Within DFT (r2SCAN), Sc<sub>3</sub>Ga<sub>3</sub>Al (space group #12) is found to have a DOS at E<sub>F</sub> of 0.52 per eV per atom.
Within r2SCAN+rVV10, the (100) surface of AgIn5O8 (space group F-43m) is found to have an E<sub>surf</sub> of 0.95 J/m^2.